{"formula": "GeSi4", "sg": "Cm", "xc": "SevenNet-0 (machine-learned potential)", "volume of the unit cell [Å³]": 419.7, "number of atoms in the cell": 20, "volume per atom [Å³]": 20.98}
{"formula": "La3MgNi2", "sg": "P4/mmm", "xc": "DFT-r2SCAN", "unit-cell volume (Z = 1) [Å³]": 151.7}
{"formula": "Li4H2O2BrCl", "sg": "Pm", "xc": "PBEsol+D3(BJ)", "unit cell volume (Z = 1) [Å³]": 111.6}
{"formula": "Ru2MnAl", "sg": "Fm-3m", "xc": "DFT-r2SCAN", "cell volume V [Å³]": 210.2, "number of formula units Z": 4}
{"formula": "wurtzite HgTe", "xc": "PET-OMat-S (machine-learned potential)", "volume of the unit cell [Å³]": 148.1, "number of formula units Z": 2}
{"formula": "AuGaTe2", "sg": "I-42d", "xc": "r²SCAN0", "volume of the conventional unit cell (Z = 4) [Å³]": 471.1}
{"formula": "AuScTe2", "sg": "I-42d", "xc": "PET-MAD-S 1.6+D3(BJ) (machine-learned potential)", "volume of the conventional unit cell (16 atoms) [Å³]": 519.7, "volume per atom [Å³]": 32.48}
{"formula": "NbPbS2", "sg": "P63/mmc", "xc": "DFT (LDA)", "unit cell volume (Z = 2) [Å³]": 166.8}
{"formula": "Fe8Sb3As", "sg": "I4mm", "xc": "DFT-HSE06", "unit cell volume [Å³]": 391.5, "number of formula units Z": 2, "volume per atom [Å³]": 16.31}
{"formula": "CrB-type ZrSi", "xc": "HSE12s", "cell volume [Å³]": 139.4, "number of formula units Z": 4}
{"formula": "W3Pt", "sg": "Pm-3m", "xc": "DFT-r2SCAN", "volume of the conventional unit cell [Å³]": 61.83, "number of formula units Z": 1}
{"formula": "YVO4", "sg": "I41/amd", "xc": "r²SCAN+D3(BJ)-ATM", "unit cell volume (Z = 4) [Å³]": 317.4}
{"formula": "Cu2SnTe3", "sg": "Imm2", "xc": "HISS", "unit cell volume [Å³]": 344.2, "number of formula units Z": 2}
{"formula": "CaPd2P2", "sg": "I4/mmm", "xc": "DFT-r2SCAN", "unit-cell volume (10 atoms) [Å³]": 166.6}
{"formula": "ScBiS3", "sg": "R3c", "xc": "DFT-r2SCAN", "volume of the conventional unit cell (hexagonal axes) [Å³]": 719.9, "number of formula units Z": 6}
{"formula": "Hf2TaRu", "sg": "P4/mmm", "xc": "MACE-MPA-0 (machine-learned potential)", "unit-cell volume [Å³]": 74.30, "number of formula units Z": 1, "volume per atom [Å³]": 18.57}
{"formula": "Rb4US5", "sg": "I4", "xc": "r²SCAN+rVV10", "volume of the unit cell [Å³]": 637.6, "number of formula units Z": 2}
{"formula": "Ag4OF2", "sg": "C2/m", "xc": "DFT-r2SCAN", "cell volume V [Å³]": 200.1, "number of formula units Z": 2}
{"formula": "In3Ga2P5", "sg": "I-4m2", "xc": "GFN1-xTB (tight binding)", "cell volume [Å³]": 491.4, "number of atoms in the cell": 20}
{"formula": "Nb2RhCo", "sg": "P4/mmm", "xc": "DFT-PBEsol", "unit cell volume [Å³]": 57.86, "number of atoms in the cell": 4}
{"formula": "Nd2USe5", "sg": "Pnma", "xc": "r²SCAN+rVV10", "unit cell volume (Z = 4) [Å³]": 818.6}
{"formula": "Zr6ON2", "sg": "Pnnm", "xc": "DFT-r2SCAN", "volume of the unit cell (18 atoms) [Å³]": 290.0}
{"formula": "TiTaCu2", "sg": "Fm-3m", "xc": "EAM (force field)", "volume of the conventional unit cell [Å³]": 231.2, "number of atoms in the cell": 16}
{"formula": "Rb2PdSe2", "sg": "Immm", "xc": "PET-OMAD-S (machine-learned potential)", "cell volume V [Å³]": 286.4, "number of atoms in the cell": 10}
{"formula": "BaSmFe2O5", "sg": "P4/mmm", "xc": "DFT-PBEsol", "volume of the unit cell [Å³]": 109.6, "number of formula units Z": 1, "volume per atom [Å³]": 12.18}
{"formula": "CaReF6", "sg": "R-3", "xc": "DFT-HSE06", "volume of the unit cell (hexagonal axes, Z = 3) [Å³]": 439.3, "volume per atom [Å³]": 18.30}
{"formula": "rock salt MgO", "xc": "DFT-r2SCAN", "unit cell volume [Å³]": 74.31, "number of atoms in the cell": 8, "volume per atom [Å³]": 9.289}
{"formula": "Mg2SnSiN4", "sg": "I-42m", "xc": "DFT-r2SCAN", "conventional cell volume [Å³]": 193.0, "number of formula units Z": 2}
{"formula": "SbScO3", "sg": "R3m", "xc": "DFT-PBEsol", "conventional cell volume (hexagonal axes, 15 atoms) [Å³]": 217.7, "volume per atom [Å³]": 14.51}
{"formula": "CoNiSi2", "sg": "Pmm2", "xc": "DFT-PBE", "conventional cell volume (Z = 1) [Å³]": 45.86}
{"formula": "OsS2", "sg": "P42/mnm", "xc": "DFT-PBEsol", "cell volume V (Z = 2) [Å³]": 102.8}
{"formula": "YFeScCrN4", "sg": "C2/m", "xc": "DFT-r2SCAN", "cell volume [Å³]": 347.5, "number of atoms in the cell": 32}